Computed values

compound & symmetry & case & method & remark & hole conductivity effective mass (HSE06 bands) [mₑ] \\
\hline
Ba2PCl & R-3m & carriers: holes & a thermal average over PBEsol's bands (fitted to HSE06's, with spin-orbit coupling) & not converged & 3.950 \\